{"compound": "TiWN", "space_group": "No. 156", "method": "PBE", "conventional cell volume (Z = 1) [Å³]": 36.77}
{"compound": "GeSiO4", "space_group": "No. 9", "method": "rigid-ion Morse (force field)", "remark": "doubtful: it relaxed to a cell whose proportions differ from the given one's by over 8%", "unit-cell volume [Å³]": 989.3, "number of formula units Z": 8}
{"compound": "Ag2ZnSnS3", "space_group": "C2", "method": "r2SCAN+rVV10", "unit cell volume [Å³]": 578.5, "number of formula units Z": 4}
{"compound": "CdAl4As4S", "space_group": "No. 160", "method": "PBEsol", "cell volume (hexagonal axes, Z = 3) [Å³]": 693.7}
{"compound": "CdLa2N2", "space_group": "I4/mmm", "method": "PET-MAD-S 1.6 (machine-learned potential)", "remark": "doubtful: it relaxed to a cell whose proportions differ from the given one's by over 8%", "volume of the unit cell [Å³]": 201.5, "number of atoms in the cell": 10, "volume per atom [Å³]": 20.15}
{"compound": "BaGeO", "space_group": "No. 166", "method": "HSE12s", "volume of the conventional unit cell (hexagonal axes) [Å³]": 493.7, "number of formula units Z": 6, "volume per atom [Å³]": 27.43}
{"compound": "CaAg2Si2", "space_group": "No. 139", "method": "r2SCAN", "unit cell volume [Å³]": 190.6, "number of formula units Z": 2}
{"compound": "MnNi7", "space_group": "Fm-3m", "method": "r2SCAN", "cell volume V (32 atoms) [Å³]": 346.6}
{"compound": "orthorhombic PtSi", "space_group": "Pnma", "method": "rev-vdW-DF2", "unit cell volume [Å³]": 122.1, "number of atoms in the cell": 8}
{"compound": "La3Mg3PtIn2", "space_group": "P-62m", "method": "r2SCAN", "unit cell volume [Å³]": 243.8, "number of atoms in the cell": 9}
{"compound": "Pd", "space_group": "Fm-3m", "method": "PBE", "volume of the conventional unit cell [Å³]": 61.20, "number of atoms in the cell": 4}
{"compound": "AuCuZn2", "space_group": "No. 59", "method": "vdW-DF2", "unit cell volume (8 atoms) [Å³]": 132.9}